Computed values

compound  symmetry  case  functional  result
Zr₂ZnAl  -  slab cut parallel to the (010) plane, ~8 Å thick, indexed on the ordered crystal's axes  DFT-PBEsol  cell parameter a 4.150 Å; b-axis length 10.86 Å; mean nearest-neighbor separation 2.670 Å; thickness excluding van der Waals radii 6.415 Å
La₃Cu₂Sn₂  Immm, No. 71  -  DFT (r2SCAN)  cell parameter a 4.464 Å; b-axis length 4.539 Å; c 19.07 Å; density 6.713 g cm⁻³; mean nearest-neighbor separation 2.847 Å; shortest interatomic distance 2.403 Å